Within PBEsol, hexagonal Sc₃AlN in P6₃/mmc is found to have a conventional cell volume of 172.7 Å³ and a number of formula units Z of 2.
Within r2SCAN, CaNiCu2 in R3m is found to have a conventional cell volume (hexagonal axes, Z = 3) of 209.1 Å³ and a volume per atom of 17.42 Å³.
Within r2SCAN, ZrIrB2 in Pnma is found to have a conventional cell volume (16 atoms) of 186.7 Å³.
monoclinic LiPbF₅ in C2/c was studied in r²SCANh, where its conventional cell volume (28 atoms) equals 425.3 Å³.
Within r2SCAN, primitive-mixed CuAu copper zinc tin sulphide is found to have a conventional cell volume of 158.5 Å³ and a number of atoms in the cell of 8.
Within r2SCAN, monoclinic K₂NaAsSeS₃ in Cm is found to have a conventional cell volume (16 atoms) of 429.0 Å³.
TiSiO4 in I-4m2 was studied in PBEsol, where its conventional cell volume (Z = 2) equals 246.9 Å³.
tetragonal sodium perruthenate in I4₁/a was studied in r²SCAN+rVV10, where its conventional cell volume (Z = 4) equals 312.0 Å³.
trigonal CsTa₃O₆(SeO₃)₂ in P-3m1 was studied in HSE06, where its conventional cell volume (Z = 1) equals 289.1 Å³ and its volume per atom equals 16.06 Å³.
orthorhombic Ti₆Fe₄GeC₆As in Pmm2 was studied in r2SCAN, where its conventional cell volume (18 atoms) equals 200.3 Å³.
cubic Nb₆PdAu in Pm-3 was studied in PET-OMAD-S (machine-learned potential), where its conventional cell volume equals 136.9 Å³ and its number of formula units Z equals 1.
Within PBEsol, cubic perovskite lanthanum gallium oxide is found to have a conventional cell volume of 57.86 Å³ and a number of formula units Z of 1.
Within r2SCAN, cubic Dy₄Pt₄BiSb₃ in P-43m is found to have a conventional cell volume of 291.5 Å³ and a number of atoms in the cell of 12.
monoclinic ScGa₄Al₃N₈ in Pm was studied in r2SCAN, where its conventional cell volume equals 182.5 Å³ and its number of atoms in the cell equals 16.
Within r2SCAN, trigonal Co₃Be₂Si in P-3m1 is found to have a conventional cell volume (6 atoms) of 54.42 Å³.
YNiRu2B in P4/mmm was studied in r2SCAN, where its conventional cell volume equals 69.50 Å³ and its number of formula units Z equals 1.
orthorhombic Tl₂Cd₃Se₄ in Ibam was studied in r²SCAN+rVV10, where its conventional cell volume (36 atoms) equals 1019 Å³.
Within r2SCAN, orthorhombic Dy₃Os in Pnma is found to have a conventional cell volume of 420.3 Å³ and a number of atoms in the cell of 16.
Within LDA, tetragonal zinc aluminum selenide in I-4 is found to have a conventional cell volume (14 atoms) of 320.5 Å³.
orthorhombic SrBi₂S₄ in Pnma was studied in HSE06, where its conventional cell volume (Z = 4) equals 702.5 Å³.
Within r²SCAN+rVV10, rhombohedral Hf₂PNSe in R-3m is found to have a conventional cell volume (hexagonal axes) of 1090 Å³ and a number of formula units Z of 12.
Within r2SCAN, orthorhombic Al₂TeS in Fmmm is found to have a conventional cell volume of 823.4 Å³, a number of atoms in the cell of 32 and a volume per atom of 25.73 Å³.
Within r2SCAN, monoclinic LaY₅PSb₅ in Cm is found to have a conventional cell volume of 709.3 Å³ and a number of atoms in the cell of 24.
orthorhombic SrPtO₃ in Cmcm was studied in r2SCAN, where its conventional cell volume equals 249.2 Å³ and its number of formula units Z equals 4.
tetragonal Hf₂MoAg in P4/mmm was studied in r²SCAN+SOC, where its conventional cell volume (4 atoms) equals 75.69 Å³.
rhombohedral YThAsTe₂ in R3m was studied in r²SCAN+rVV10, where its conventional cell volume (hexagonal axes) equals 496.4 Å³ and its number of atoms in the cell equals 15.
Within r2SCAN, hexagonal Fe₃Ge in P6₃/mmc is found to have a conventional cell volume (Z = 4) of 196.5 Å³.
TaMoSe4 in Cm was studied in PBE+D3(BJ), where its conventional cell volume equals 242.8 Å³ and its number of formula units Z equals 2.
IrO2 in P42/mnm was studied in PET-MAD-S 1.6 (machine-learned potential), where its conventional cell volume (6 atoms) equals 63.86 Å³ and its volume per atom equals 10.64 Å³.
Within OFR2, tetragonal HfMoSn in I4mm is found to have a conventional cell volume of 113.1 Å³ and a number of atoms in the cell of 6.
ζ′-Au₅Sn was studied in PBEsol, where its conventional cell volume (hexagonal axes, Z = 3) equals 321.5 Å³.
Within HSE06, TiCuAg in P63/mmc is found to have a conventional cell volume (6 atoms) of 90.73 Å³.